{"formula": "tetragonal CdSiN2", "sg": "I-42d, no. 122", "case": "-1.2% biaxial strain in the (001) plane", "xc": "PBEsol", "volume per atom [Å^3/atom]": 11.7}
{"formula": "orthorhombic C5H3I2N", "sg": "Fmm2, no. 42", "case": "+0.75% uniaxial strain along [100]", "xc": "HSE06+D3", "calculated minimum vertical band gap [eV]": 4.538, "strain energy E_s [meV atom⁻¹]": -0.011, "longitudinal stress in uniaxial tension (+) or compression (−) [GPa]": 0.082}
{"formula": "Ta(110) on LiF(001) (rock salt structure)", "xc": "r2SCAN+rVV10 with HSE06 band edges", "barrier height Φ_Bn [eV]": 4.87}
{"formula": "monoclinic Ca2LaPtO6", "sg": "P2_1/c, no. 14", "xc": "r²SCAN", "D_calc [g/cm^3]": 6.17}
{"formula": "tetragonal MnNiSi4", "sg": "P4/mmm, no. 123", "xc": "MACE-MPA-0 (machine-learned potential)", "frequency of the lowest Γ-point optical mode (negative values denote imaginary frequencies) [cm-1]": 87.70}
{"formula": "Ba2Pd3CuSb4", "sg": "P-4m2", "xc": "r²SCAN", "D_calc [g/cm^3]": 7.79}
{"formula": "CaAuIn", "sg": "P-6m2", "xc": "r²SCAN", "visible light transmittance of a 10 nm film [%]": 38, "hyperbolic bandwidth [eV]": 0.00, "average imaginary part of the interband relative permittivity (800–2500 nm)": 19}
{"formula": "ZrAu9", "sg": "C2/m", "xc": "r²SCAN", "N(E_F) including spin-orbit coupling [per eV per atom]": 0.36}
{"formula": "(010)-oriented monoclinic CsAsSe2 surface", "sg": "P2_1/c, no. 14", "xc": "r2SCAN+rVV10", "E_vac − E_VBM [eV]": 4.20}
{"formula": "tetragonal HgZn2SSe2", "sg": "I-4m2, no. 119", "xc": "PBEsol", "directional harmonic mean hole mass ⟨1/m_h*⟩⁻¹ [m0]": 0.130, "polycrystalline shear modulus in the Voigt-Reuss-Hill approximation [GPa]": 23.26, "Hill-averaged Young's modulus [GPa]": 62.28, "second-order elastic constant C11 [GPa]": 101.5, "second-order elastic constant C12 [GPa]": 35.11}
{"formula": "FeCo3Pt3", "sg": "Cm", "xc": "EAM (force field)", "remark": "without LO-TO splitting", "top zone-centre optical mode [cm-1]": 264}
{"formula": "Cd6S3Se2Te", "sg": "R3m", "xc": "Stillinger-Weber (force field)", "frequency of the lowest Γ-point optical mode (negative values denote imaginary frequencies) [cm-1]": 34.80}